Sr2LaNbO6 (P21/c, No. 14) by DFT (r2SCAN) → formation energy from the elements -3.29 eV atom⁻¹
CaMgMnN2 (P-3m1) by hybrid DFT (HSE06) → formation energy from the elements -0.71 eV atom⁻¹
Rb2HfW3O12 (R-3m, No. 166) by DFT (r2SCAN) → formation energy from the elements -2.60 eV atom⁻¹
AgRu (R-3m) by MS2 → formation energy from the elements 0.59 eV atom⁻¹
RbNiAsF6 (P3) by hybrid DFT (HSE06) → formation energy from the elements -2.37 eV atom⁻¹
AcRhO3 (Pnma, No. 62) by DFT (r2SCAN) → formation energy from the elements -2.36 eV atom⁻¹
PdRhO2 delafossite by DFT (r2SCAN) → formation energy from the elements -0.74 eV atom⁻¹
YAgO2 (R-3m, No. 166) by DFT (r2SCAN) → formation energy from the elements -2.48 eV atom⁻¹